Computed values

Calculations on MgZnSnO4 (P4122, #91) with r²SCAN yield a magnetic moment per formula unit of 0.00 μB.

With r²SCAN, we obtain for NaY12Zr2MoO24 (R-3, #148) (remark: the magnetic order is undecided) a net magnetic moment of 3.00 μB/formula unit.

With TM, we obtain for CeTeF (P63/mmc, #194) (remark: another spin order may be lower) a total magnetic moment per formula unit of 1.00 μB.

Calculations on WRe2Ni2 (Cmcm, #63) with r2SCAN+rVV10 yield a magnetic moment per formula unit of 0.00 μB.

Calculations on Ni3Al2Ge (P-3m1, #164) with r²SCAN yield a magnetic moment per formula unit of 0.00 μB.

Calculations on MnAgIn2S4 (I-42m, #121) with v2-sregTM (remark: another spin order may be lower) yield a magnetic moment per formula unit of 4.28 μB.

With optB86b-vdW+U, we obtain for RbCrTeS (Cm) (remark: another spin order may be lower) a magnetic moment of 3.0 μB per formula unit.

Calculations on Hf4CrSi (P4/mcc, #124) with GGA-PBE yield a total magnetic moment of 0.00 μB per formula unit.

With r²SCAN, we obtain for Ni4RuAlTe2 (I4/mmm, #139) (remark: the magnetic order is undecided) a total spin moment of 0.00 μB/formula unit.

With r²SCAN, we obtain for BaSr2Ga (Cmcm, #63) a total magnetic moment of 0.97 μB per formula unit.

Calculations on Cu2NiS3 (P-6m2, #187) with r²SCAN (remark: another spin order may be lower) yield a net magnetic moment of 1.07 μB per formula unit.

With PBEsol+U, we obtain for GdLa3O (P4/mmm, #123) a magnetic moment of 0.00 μB/formula unit.

With r²SCAN, we obtain for SrInIrO6 (P-31c, #163) a net magnetic moment of 2.00 μB per formula unit.

Calculations on 27R-SiC (R3m, #160) with r²SCAN yield a net moment per formula unit of 0.00 μB.

Calculations on FeCo4Pt (P6/mmm, #191) with LDA+SOC yield a total spin moment of 9.49 μB per formula unit.

With r²SCAN, we obtain for Ta4CuC (P213, #198) a net magnetic moment per formula unit of 0.00 μB.

Calculations on LaMnFeS4 (I222) with r²SCAN yield a magnetic moment of 0.00 μB per formula unit.

With r²SCAN, we obtain for Ca3Hf2O7 (Cmc21, #36) a total spin moment per formula unit of 0.00 μB.

With r²SCAN, we obtain for PdPtCu (I4mm) a net moment of 0.00 μB/formula unit.

Calculations on SrCa2YNi8 (R3m, #160) with r²SCAN (remark: the magnetic order is undecided) yield a magnetic moment of 1.27 μB/formula unit.

Calculations on CsAlCl4 (Pnma, #62) with r2SCAN+rVV10 yield a total magnetic moment of 0.00 μB/formula unit.

With r2SCAN+rVV10, we obtain for Ni2HfZrS6 (R3) a magnetic moment per formula unit of 0.00 μB.

Calculations on Mn3CrSiO7 (P63, #173) with r²SCAN (remark: another spin order may be lower) yield a total spin moment per formula unit of 17.00 μB.

Calculations on NaScMnCl6 (P312, #149) with TASK (remark: another spin order may be lower) yield a net magnetic moment per formula unit of 5.00 μB.

Calculations on Sr7LaTi2V6O24 (Amm2) with r²SCAN yield a net moment per formula unit of 7.00 μB.

Calculations on Sc2Mn2Ni3Rh (Fmmm) with LDA (remark: another spin order may be lower) yield a total spin moment of 8.32 μB per formula unit.

Calculations on ThW2O8 (I4/m, #87) with rev-vdW-DF2 yield a total magnetic moment per formula unit of 0.00 μB.

Calculations on In(SeO4)(OH) (Pnma, #62) with r²SCAN yield a net magnetic moment per formula unit of 0.00 μB.

Calculations on NbOF2 (C2) with r²SCAN yield a total magnetic moment per formula unit of 0.00 μB.

With r²SCAN, we obtain for Pd16B3 (C2/c, #15) a net magnetic moment per formula unit of 0.00 μB.

With LDA (VWN), we obtain for RhCo3Ni2Pt6 (I4/mmm, #139) (remark: another spin order may be lower) a net magnetic moment per formula unit of 8.49 μB.

With r2SCAN+rVV10, we obtain for InAlSe3 (P61, #169) a net moment per formula unit of 0.00 μB.